Task: estimate the PBEsol result for Co<sub>2</sub>ZrSi<sub>2</sub> (space group I4/mmm) (at 5 GPa).
Answer: volume strain ε<sub>V</sub> -2.350 %

Q: What does PBEsol give for rutile SnO2 (space group P42/mnm) (at 6 GPa)?
A: The volume strain ε<sub>V</sub> is -2.931 %.

Q: What does PBEsol give for chalcopyrite copper indium telluride (at 1.5 GPa)?
A: The volume strain ε<sub>V</sub> is -2.717 %.

Q: What does PBEsol give for ScInN2 (space group P4/mmm) (at 6 GPa)?
A: The volume strain ε<sub>V</sub> is -2.845 %.

Task: estimate the PBEsol result for NiAs-type SnCu (at 4 GPa).
Answer: volume strain ε<sub>V</sub> -3.849 %